First-principles data

[rigid-ion Morse (force field)] TiO2-II in No. 60: conventional cell volume = 124.9 Å³, number of formula units Z = 4
[PET-OMat-S (machine-learned potential)] face-centered cubic Pd: cell volume = 61.31 Å³, number of atoms in the cell = 4
[DFT-PBE] Al3Ga2InN6 in No. 8: unit-cell volume (24 atoms) = 283.8 Å³
[CHGNet 0.3.0 (machine-learned potential)] TiOS in No. 216: conventional cell volume = 162.2 Å³, number of atoms in the cell = 12
[DFT-r2SCAN] LaRuB in P21/c: volume of the conventional unit cell (Z = 4) = 228.0 Å³, volume per atom = 19.00 Å³
[DFT-r2SCAN] SnCsI2Br perovskite in No. 123: unit cell volume (Z = 1) = 228.3 Å³, volume per atom = 45.66 Å³
[DFT-PBE] Sn2CuCo in No. 164: unit cell volume = 74.46 Å³, number of atoms in the cell = 4
[DFT-PBEsol] NiUAs2 in No. 129: unit cell volume (Z = 2) = 136.6 Å³
[PET-OMat-S (machine-learned potential)] Ni6Ru2Si3Ge in No. 6: volume of the unit cell (12 atoms) = 143.4 Å³, volume per atom = 11.95 Å³
[DFT-HSE06] Al2Zn3As4 in No. 38: unit cell volume = 385.7 Å³, number of formula units Z = 2
[DFT-PBEsol] PdAgCu in P3m1: unit cell volume = 42.75 Å³, number of formula units Z = 1
[WC] TlLiRbSb in No. 160: volume of the unit cell (hexagonal axes) = 396.2 Å³, number of atoms in the cell = 12, volume per atom = 33.02 Å³
[DFT-PBEsol] Hf2W2N3 in Imm2: volume of the conventional unit cell (14 atoms) = 164.3 Å³
[DFT-HSE06] LaPrB2O6 in No. 11: volume of the conventional unit cell (Z = 2) = 253.8 Å³
[DFT-r2SCAN] MoNbN2 in No. 156: conventional cell volume = 83.39 Å³, number of atoms in the cell = 8
[DFT (LDA)] Ga2GeTe in No. 122: unit-cell volume = 409.2 Å³, number of atoms in the cell = 16
[MACE-MPA-0 (machine-learned potential)] InCo in No. 221: unit cell volume = 30.56 Å³, number of atoms in the cell = 2
[PBE+D4] AgPO2H2 in No. 12: conventional cell volume = 320.4 Å³, number of atoms in the cell = 24, volume per atom = 13.35 Å³
[DFT-r2SCAN] Sn2ZnY3 in No. 62: volume of the unit cell (24 atoms) = 632.9 Å³
[DFT-PBEsol] K3NaIn2Al2 in P-4m2: volume of the unit cell = 216.9 Å³, number of formula units Z = 1
[BLYP] Al3PtIr2Ti3 in No. 189: unit cell volume = 146.1 Å³, number of formula units Z = 1
[r2SCAN+rVV10] NbNF2 in No. 61: volume of the unit cell (Z = 8) = 388.2 Å³
[r2SCAN+U] CoTlF6 in No. 87: volume of the unit cell (16 atoms) = 251.7 Å³
[DFT-HSE06] ZnCdMg14O16 in No. 123: unit-cell volume (32 atoms) = 307.5 Å³